According to r²SCAN+rVV10 with HSE06 band edges, the V_As defect in In₃AsSe₆ (P1̄) has a transition level above valence band (+1/-1) of 0.72 eV, a transition level below conduction band (+1/-1) of 0.69 eV, a transition level above valence band (-1/-3) of 0.85 eV and a transition level below conduction band (-1/-3) of 0.56 eV.
At the HSE06 level, Mg on Cu's site in Ca2CuZn2P3 (P63/mmc) shows a transition level above valence band (+1/0) of 0.86 eV and a transition level below conduction band (+1/0) of 0.02 eV.
At the r²SCAN with HSE06 band edges level, the Br_Se defect in Na₂Se₃ (Pnma) (site 4c at 0.02 0.25 0.65) (remark: further charges may be stable) shows a transition level above valence band (+1/-1) of 0.45 eV and a transition level below conduction band (+1/-1) of 0.95 eV.
At the HSE06 level, La on Ba's site in dolomite-type BaTi(BO3)2 (R-3) (remark: further charges may be stable; The perfect crystal gains by a distortion that a defect or a carrier set off in another calculation, so it is probably unstable at 0 K, and these numbers are for the undistorted form) shows a transition level above valence band (+1/0) of 3.53 eV and a transition level below conduction band (+1/0) of 0.71 eV.
At the r²SCAN with HSE06 band edges level, the Hᵢ defect in kesterite-type Cu₂MgSnSe₄ (remark: further charges may be stable) shows a transition level above valence band (+1/-1) of 0.94 eV and a transition level below conduction band (+1/-1) of 0.03 eV.
At the DD-RSH-CAM level, the Taᵢ defect in alpha-Si₃N₄ (P31c) (remark: further charges may be stable) shows a transition level above valence band (+1/-1) of 5.46 eV, a transition level below conduction band (+1/-1) of 1.83 eV, a transition level above valence band (-1/-3) of 6.34 eV and a transition level below conduction band (-1/-3) of 0.95 eV.
According to HSE06, the Mg_Ge defect in MgGeN₂ (I4̄2d) (remark: further charges may be stable) has a transition level above valence band (-1/-2) of 1.56 eV and a transition level below conduction band (-1/-2) of 2.40 eV.
At the DD-RSH-CAM level, the N_S defect in Er₃CuSnS₇ (P6₃) (site 2b at 1/3 2/3 0.82) (remark: further charges may be stable; 4f levels left out) shows a transition level above valence band (0/-1) of 1.47 eV and a transition level below conduction band (0/-1) of 1.40 eV.
According to HSE06, the V_Al defect in 2H-AgAlO₂ has a transition level above valence band (-1/-2) of 0.83 eV, a transition level below conduction band (-1/-2) of 2.01 eV, a transition level above valence band (-2/-3) of 1.43 eV and a transition level below conduction band (-2/-3) of 1.42 eV.
At the HSE06 level, the Li_Cd defect in AgCd₂InSe₄ (I4̄2m) shows a transition level above valence band (0/-1) of 0.07 eV and a transition level below conduction band (0/-1) of 1.13 eV.
At the HSE06 level, the Cr_Mg defect in MgSeO₄ (Cmcm) shows a transition level above valence band (+1/0) of 3.43 eV, a transition level below conduction band (+1/0) of 1.91 eV, a transition level above valence band (0/-1) of 4.66 eV, a transition level below conduction band (0/-1) of 0.69 eV, a transition level above valence band (-1/-4) of 5.25 eV and a transition level below conduction band (-1/-4) of 0.09 eV.
According to r²SCAN+rVV10 with HSE06 band edges, O vacancy in BiAuO3 (Pnma) (site 8d at 0.12 0.55 0.69) (remark: further charges may be stable) has a transition level above valence band (+1/0) of 0.84 eV and a transition level below conduction band (+1/0) of 1.18 eV.
According to r²SCAN with HSE06 band edges, the V_Ti defect in La₂Ti₂SiO₉ (C2/m) (site 4g at 0 0.24 0) has a transition level above valence band (+3/+2) of 0.21 eV, a transition level below conduction band (+3/+2) of 4.05 eV, a transition level above valence band (+2/+1) of 1.03 eV, a transition level below conduction band (+2/+1) of 3.22 eV, a transition level above valence band (+1/-1) of 1.35 eV and a transition level below conduction band (+1/-1) of 2.90 eV.
According to HSE06, the Si_Ga defect in Ga₃AlO₆ (R3̄) (site 6c at 0 0 0.07) has a transition level above valence band (+1/0) of 5.27 eV and a transition level below conduction band (+1/0) of 0.02 eV.
According to r2SCAN, the V_Al defect in AlAs (remark: v_Al(+1) can rearrange into a lower defect; v_Al can rearrange into a lower defect) has a transition level above valence band (+1/0) of -0.07 eV.
At the HSE06 level, the F_S defect in GaS (P6̄m2) (site 2i at 2/3 1/3 0.15) shows a transition level above valence band (+1/0) of 1.28 eV, a transition level below conduction band (+1/0) of 1.12 eV, a transition level above valence band (0/-1) of 1.41 eV and a transition level below conduction band (0/-1) of 0.99 eV.
According to PBE0, C on O's site next to interstitial Cu in monoclinic HfO2 (P21/c) (remark: the host may rearrange around C_O–Cu_i(+4); a level of C_O–Cu_i may be missing) has a transition level above valence band (+4/0) of 2.90 eV.
At the DD-RSH-CAM level, the In_Cd defect in HgCdTe₂ (P4̄m2) (remark: further charges may be stable) shows a transition level above valence band (+1/0) of 0.96 eV and a transition level below conduction band (+1/0) of 0.00 eV.
According to r²SCAN with HSE06 band edges, the Li_Sr defect in SrNiF₆ (R3̄m) has a transition level above valence band (0/-1) of 0.26 eV and a transition level below conduction band (0/-1) of 3.68 eV.
At the DD-RSH-CAM level, the S_O defect in R-Nb₂O₅ (site 4i at 0.15 0 0.51) (remark: further charges may be stable) shows a transition level above valence band (+4/0) of 3.80 eV and a transition level below conduction band (+4/0) of 1.23 eV.
According to r²SCAN with HSE06 band edges, the Co_U defect in K₂UO₄ (I4/mmm) has a transition level above valence band (-2/-3) of 2.84 eV and a transition level below conduction band (-2/-3) of 1.08 eV.
At the r²SCAN with HSE06 band edges level, I on Te's site in RuTe2 (Pa-3) shows a transition level above valence band (+1/0) of 0.73 eV and a transition level below conduction band (+1/0) of 0.01 eV.
At the HSE06 level, the Al_Mg defect in ordered inverse spinel MgGa₂O₄ (P4₁22) (remark: further charges may be stable) shows a transition level above valence band (+1/0) of 4.71 eV and a transition level below conduction band (+1/0) of 0.04 eV.
At the r2SCAN level, In on Cd's site next to In on Cd's site in zinc-blende CdTe (F-43m) shows a transition level above valence band (+2/0) of 1.19 eV.